First-principles data

In4Rh5Sn (P4/mmm) | DFT-r2SCAN | mean Bader charge (Rh) -0.69 e | mean Bader charge (In) 0.68 e | mean Bader charge (Sn) 0.73 e
zinc(0001)–phosphorene monolayer interface | r2SCAN+rVV10 | unrelaxed work of separation 0.539 J/m² | spacing 2.96 Å | work function of the contact 4.33 eV | change of vacuum level on adding the sheet 0.0370 eV
Zn5Se2Te3 (I-4m2) | DFT-HSE06 | lowest optical phonon at the zone centre (negative if imaginary) 45.08 cm⁻¹
AlGa4InSb6 (P3m1) | DFT-PBEsol | lowest optical phonon at the zone centre (negative if imaginary) 25.42 cm⁻¹ | mean lattice thermal conductivity at 300 K 10.79 W/(m K) | lattice thermal conductivity across the c axis at 300 K 12.41 W/(m K) | mean lattice thermal conductivity at 300 K with a single isotope of each element 10.93 W/(m K)
interface of BiAlxLu1−xO3 (x = 0.75) with KNbxSb1−xO3 (x = 0.25), (001) orientation, at the in-plane lattice constant of BiAl0.75Lu0.25O3 | a dielectric-dependent hybrid+SOC | hole barrier from the first layer into the second 1.16 eV | calculated first layer's gap 3.15 eV | calculated second layer's gap 3.83 eV
monoclinic Pd5B2(11-1) on hexagonal tantalum disulfide (0001) | r2SCAN+rVV10 | work of separation 1.42 J/m² | shortest distance across 2.29 Å | contact potential -1.23 eV
InRu2Sc8 (Imm2) | DFT-r2SCAN | mean interband ε2 from 800 to 2500 nm 29
CoNiCuGa (F-43m) | DFT-r2SCAN | Curie Weiss temperature -300 K
NpO6RbSr2 (P21/c) | DFT-r2SCAN | field gradient Vzz (Rb) -10.9 ×10²¹ V/m² | field gradient's asymmetry (Rb) 0.25 | quadrupole coupling size (Rb) 35.3 MHz | highest NQR line (Rb) 17.8 MHz | field gradient Vzz (Sr) -6.07 ×10²¹ V/m² | field gradient's asymmetry (Sr) 0.96
Mg2Pb5S5Se2 (R3m) | DFT-HSE06 | calculated band gap 0.61 eV
Ac2O4 (C2/m) | DFT-HSE06 | calculated least direct gap 5.32 eV
Bi2PSbSr6 (P21/c) | r2SCAN+rVV10 | energy above hull 45 meV/atom | cohesive energy 3.47 eV/atom | density 4.62 g/cm³ | formation energy with spin-orbit coupling -1.149 eV/atom
Ca3ZnAl3Ge2 (P31m), As substituting for Ge, 1 in 6 | OFR2 | density of states within about 0.4 eV of the Fermi level 0.321 states/eV per atom
Na2Cu(C5O5)2·6H2O (P-1) | r2SCAN+rVV10 | bulk modulus 31 GPa
FeTe (P63/mmc) | LDA+SOC | net magnetic moment 1.03 μB per atom
germanium covered by a-Al2Ti2O7 | DFT-r2SCAN (remark: a learned potential made the glass; this method failed its lab check) | insulator density 3.139 g/cm³ | insulator's optical permittivity 3.646
Zr6AlGa2N3 (C2/m) | DFT-PBEsol | formation energy -1.21 eV per atom
AuBr3 (R-3m) | DFT (LDA) | density of states within about 0.2 eV of the Fermi level 0.472 states/eV per atom | mean Fermi velocity 2.448 10⁵ m/s
Cd2HgS2Se (Cmc21) | r2SCAN+rVV10 | nearest neighbours (Cd–S) 2.53 Å | nearest neighbours (Hg–S) 2.56 Å | nearest neighbours (Cd–Se) 2.64 Å
Au3Ba3Mg(10-1) (C2/m) | DFT-r2SCAN | surface energy 0.50 J/m²
Cs2GeBr5F (I4mm) | DFT-HSE06 | calculated least direct gap 2.31 eV | calculated band gap with spin-orbit coupling 2.27 eV
CaSiSr (Pnma) | DFT-r2SCAN | calculated band gap 0.69 eV
LiRbS (P4/nmm) | DFT-r2SCAN | bulk modulus 27 GPa
AgCu3Se3 (R-3) | DFT-r2SCAN | field gradient Vzz (Se) -7.46 ×10²¹ V/m² | field gradient's asymmetry (Se) 0.41
AlTa14 (P42/mnm) | DFT-r2SCAN | mean Bader charge (Ta) -0.01 e | mean Bader charge (Al) 0.15 e
TiFeAl (Pnma) | DFT-r2SCAN | field gradient Vzz (Al) 1.79 ×10²¹ V/m² | field gradient's asymmetry (Al) 0.46 | quadrupole coupling size (Al) 6.35 MHz | highest NQR line (Al) 1.83 MHz
SrMg2Ag2 (I4/mmm) | DFT-r2SCAN | mean Bader charge (Sr) 1.39 e | mean Bader charge (Mg) 1.28 e | mean Bader charge (Ag) -1.98 e
BaMoN2O (C2221) | r2SCAN+SOC (remark: The undoped crystal's own electrons and holes change the coefficient by 10 μV/K or more up to 10¹⁸ per cm³ at 900 K, and the second set's often at heavier doping and lower temperature too. Those values hang on the gap, and on giving electrons and holes the same relaxation time. r2SCAN usually makes a gap too narrow. HSE06 gives these bands a gap of 1.85 eV) | undoped conductivity over relaxation time (a, 600 K) 3.8e-05 ×10¹⁸ per Ω m s | undoped conductivity over relaxation time (a, 900 K) 0.0038 ×10¹⁸ per Ω m s | undoped conductivity over relaxation time (b, 600 K) 0.00010 ×10¹⁸ per Ω m s | undoped conductivity over relaxation time (b, 900 K) 0.0096 ×10¹⁸ per Ω m s | undoped conductivity over relaxation time (c, 600 K) 2.3e-05 ×10¹⁸ per Ω m s | undoped conductivity over relaxation time (c, 900 K) 0.0022 ×10¹⁸ per Ω m s
CaO2 (C2/c) | GW (G₀W₀@r2SCAN) | calculated band gap 6.57 eV
Rb2CuCoF6 (Cmmm) | r2SCAN+U | largest spin moment within a sphere 2.60 μB
C18H12CuKN2O2 (P-1) | r2SCAN+rVV10 shifted to the HSE06 gap | refractive index at long wavelengths 1.98 | electronic permittivity 3.92 | refractive index at 589 nm 2.25 | birefringence at long wavelengths 0.394 | birefringence at 589 nm 0.824 | onset of direct absorption at 1 per μm 2.33 eV
Be3Se5TeZn3 (Cm) | DFT-HSE06 (remark: doubtful) | mean electron effective mass 0.35 electron masses